Calculations on the sodium chromium chloride NaCr2Cl6 (space group P1, no. 1) with r²SCAN+U yield a total magnetic moment of 7.00 μB/formula unit. Calculations on FeSe (space group F-43m) with rev-vdW-DF2 (remark: not the ground state) yield a net magnetic moment of 0.62 μB per formula unit.